Calculated properties

amorphous Ti54Sr46 oxide by r2SCAN with HSE06's shift (remark: a learned potential made the glass) => calculated optical band gap Eg from the Tauc plot 4.55 eV, refractive index at a wavelength of 633 nm 2.009
Hf-Al-Sr-O glass (cation ratio Hf:Al:Sr = 65:30:5) by r2SCAN with HSE06's shift (remark: a learned potential made the glass) => calculated optical band gap Eg from the Tauc plot 5.641 eV, refractive index at a wavelength of 633 nm 1.964
Al-Hf-Nb-O glass (cation ratio Al:Hf:Nb = 63:30:7) by r2SCAN with HSE06's shift (remark: a learned potential made the glass) => calculated optical band gap Eg from the Tauc plot 4.525 eV, refractive index at a wavelength of 633 nm 1.884
Bi-Pb-Ti-O glass (cation ratio Bi:Pb:Ti = 65:25:10) by r2SCAN with HSE06's shift (remark: a learned potential made the glass) => calculated optical band gap Eg from the Tauc plot 2.87 eV, refractive index at a wavelength of 633 nm 2.308
As-Ge-Se glass (34 at.% Ge and 30 at.% Se, balance As) by r2SCAN with HSE06's shift (remark: a learned potential made the glass; this method failed a lab check: Tauc gap, between like materials) => calculated optical band gap Eg from the Tauc plot 0.935 eV
Ta-Hf-O glass (cation ratio Ta:Hf = 91:9) by r2SCAN with HSE06's shift (remark: a learned potential made the glass) => calculated optical band gap Eg from the Tauc plot 4.674 eV, refractive index at a wavelength of 633 nm 2.129
Al-Ti-O glass (cation ratio Al:Ti = 92:8) by r2SCAN with HSE06's shift (remark: a learned potential made the glass) => calculated optical band gap Eg from the Tauc plot 4.366 eV, refractive index at a wavelength of 633 nm 1.731
Si31.2Ba10.9O27.2N30.7 glass by r2SCAN with HSE06's shift (remark: a learned potential made the glass) => calculated optical band gap Eg from the Tauc plot 4.563 eV, refractive index at a wavelength of 633 nm 1.821
amorphous Si82Ca18 oxide by r2SCAN with HSE06's shift (remark: a learned potential made the glass) => calculated optical band gap Eg from the Tauc plot 6.974 eV, refractive index at a wavelength of 633 nm 1.523
Si-Al-B-P-O glass (cation ratio Si:Al:B:P = 54:22:17:7) by r2SCAN with HSE06's shift (remark: a learned potential made the glass) => calculated optical band gap Eg from the Tauc plot 7.019 eV, refractive index at a wavelength of 633 nm 1.482
Ta-Hf-Nb-O glass (cation ratio Ta:Hf:Nb = 70:22:8) by r2SCAN with HSE06's shift (remark: a learned potential made the glass) => calculated optical band gap Eg from the Tauc plot 4.637 eV, refractive index at a wavelength of 633 nm 2.098
Al31.1Sr7.3Si4.7O43.8N13.1 glass by r2SCAN with HSE06's shift (remark: a learned potential made the glass) => calculated optical band gap Eg from the Tauc plot 4.841 eV, refractive index at a wavelength of 633 nm 1.760